Simulation summary

With r²SCAN+rVV10 shifted to the HSE06 gap, we obtain for H10O8Se (P-42_1c, No. 114) a long-wavelength limit of the optical refractive index n_∞ of 1.51, an ε_inf of 2.29, a 589 nm refractive index of 1.52, a Δn(λ → ∞) of 0.052, an optical birefringence at 589 nm of 0.053 and a constringence of 66.

With DFT-r2SCAN, we obtain for CaGa3Y (Cmcm, No. 63) an average interband dielectric loss factor ε″ over the 800–2500 nm band of 23.

With r²SCAN+rVV10, we obtain for Cu6InP3 (Pmm2, No. 25) an E_form of -0.11 eV atom⁻¹.

With DFT-r2SCAN, we obtain for Au4ScY3 (P4/mmm, No. 123) a bare plasma frequency ω_pl of 5.06 eV, an RMS Fermi velocity of 6.25 ×10⁵ m/s, a λ × ρ_0 of 12.6 ×10⁻¹⁶ Ω m², a lowest free-carrier plasma energy of 4.46 eV, a maximum plasma frequency of 5.34 eV and a product of bulk resistivity and mean free path (ρ_0λ) along the optimal axis of 11.3 ×10⁻¹⁶ Ω m².

Calculations on electrons in the conduction band of AgBiP2S6 (P-1, No. 2) with HSE06 + SOC yield a Seebeck coefficient at 900 K and a carrier concentration of 1e+18 cm⁻³ of -583 uV/K, a Seebeck coefficient at 900 K and a carrier concentration of 1e+19 cm⁻³ of -386 uV/K, a Seebeck coefficient at 900 K and a carrier concentration of 1e+20 cm⁻³ of -199 uV/K and a Seebeck coefficient at 900 K and a carrier concentration of 1e+21 cm⁻³ of -51 uV/K.

Calculations on Al2Si2Sr (Pnma, No. 62) with DFT-r2SCAN yield an absorptive part of the interband relative permittivity at 0.5 eV of 2.4, an absorptive part of the interband relative permittivity at 0.75 eV of 1.7, an absorptive part of the interband relative permittivity at 1 eV of 2.2, an absorptive part of the interband relative permittivity at 1.25 eV of 3.2, an absorptive part of the interband relative permittivity at 1.5 eV of 5.5 and an absorptive part of the interband relative permittivity at 2 eV of 20.

Calculations on the (100) surface of xenotime-type europium arsenate (O-terminated, with EuAsO2 beneath) with DFT-r2SCAN yield a filled surface-state position with respect to the VB maximum of 0.25 eV and a directionally averaged tensile surface stress of 0.8 N/m.

Calculations on yttrium on the tantalum site (YTa) in anosovite-type tantalum(V) nitride (4c site (0, 0.2, 0.25), in equilibrium with the host's decomposition products) with r²SCAN with HSE06 band edges (remark: further charges may be stable) yield a formation energy in the +4 charge state with the Fermi level at the valence band maximum of 1.15 eV, a formation energy in the +3 charge state with the Fermi level at the valence band maximum of 1.34 eV and a formation energy in the -2 charge state with the Fermi level at the valence band maximum of 5.11 eV.

Calculations on Ru2MnAl (Fm-3m) with r²SCAN + SOC yield a Ru orbital magnetic moment (spin quantization axis along [1 −1 0]) of 0.006 Bohr magnetons.

Calculations on a mercury monovacancy (VHg) in CsHgLiTe2 (I-4m2, No. 119) with r²SCAN+rVV10 with HSE06 band edges (remark: further charges may be stable) yield an ε(2+/0) − E_v of 0.19 eV, an E_c − ε(2+/0) of 1.31 eV, an ε(1−/2−) − E_v of 0.75 eV and an E_c − ε(1−/2−) of 0.75 eV.

With r²SCAN+rVV10, we obtain for Ba2CaBi2 (Cmc21) a calculated minimum direct band gap with spin-orbit coupling of 0.88 eV.

Calculations on Sb2SeTe2 (R3m, No. 160) with r²SCAN + SOC (remark: The undoped crystal's own electrons and holes change the coefficient by 10 μV/K or more up to 10¹⁸ per cm³ at 300 K, up to 10¹⁹ at 600 K and up to 10²⁰ at 900 K, and the second set's often at heavier doping and lower temperature too. Those values hang on the gap, and on giving electrons and holes the same relaxation time. r2SCAN usually makes a gap too narrow. HSE06 gives these bands a gap of 0.28 eV) yield an intrinsic Seebeck coefficient at 900 K of 10 uV/K.

Calculations on N6NbSc3Zr2 (C2/m, No. 12) with DFT-r2SCAN yield a G-modulus of 170 GPa, an E-modulus of 414 GPa, a Poisson's ratio of 0.22, a density ρ of 5.98 g/cm3, a bulk modulus under hydrostatic loading of 246 GPa and a universal anisotropy factor A_U of 0.07.

With DFT-r2SCAN, we obtain for lithium tellurate (P4_122, No. 91) (remark: signs depend on the cell's orientation) an ionic contribution to the electro-optic coefficient r41 of -0.04 pm/V.

Calculations on AgC4Mg3O12 (C2, No. 5) with r²SCAN and HSE06 (remark: signs depend on the cell's orientation) yield a piezoelectric constant e14 of -0.01 C m⁻², a piezoelectric constant e16 of 0.08 C m⁻², a piezoelectric constant e21 of 0.18 C m⁻², a piezoelectric constant e22 of 0.17 C m⁻², a piezoelectric constant e23 of 0.24 C m⁻² and a piezoelectric constant e25 of -0.07 C m⁻².

With DFT-r2SCAN, we obtain for GeMg2Pt (P2_1/m, No. 11) (remark: metallic, and in good metals electrons carry most of the heat) a bulk-to-shear modulus ratio of 2.38, a speed of sound (longitudinal) of 4.12 km s⁻¹, a shear sound velocity of 2.14 km s⁻¹, an average sound velocity of 2.39 km s⁻¹, a T_Debye of 272 K and an amorphous limit of the lattice thermal conductivity of 0.68 W/(m·K).